Q: What does PET-OMAD-S (machine-learned potential) give for As4BiGaIn4 in R3m?
A: The cell volume V (hexagonal axes) is 866.2 Å³ and the number of atoms in the cell is 30.

Task: estimate the r²SCAN result for N2RuTiV2 in Imm2.
Answer: cell volume V 131.3 Å³ and number of atoms in the cell 12